{"compound": "FrOsF6", "space_group": "R-3m", "method": "DFT (PBEsol)", "cell volume V (hexagonal axes) [Å³]": 472.9, "number of formula units Z": 3, "volume per atom [Å³]": 19.70}
{"compound": "fcc platinum", "method": "DFT (PBE)", "cell volume V [Å³]": 62.35, "number of atoms in the cell": 4, "volume per atom [Å³]": 15.59}
{"compound": "HgMg7S6Se2", "space_group": "P3m1", "method": "DFT (r2SCAN)", "cell volume V (16 atoms) [Å³]": 382.2}
{"compound": "ZnTe (zinc telluride)", "space_group": "#186", "method": "PET-OMat-S (machine-learned potential)", "cell volume V (Z = 6) [Å³]": 354.5}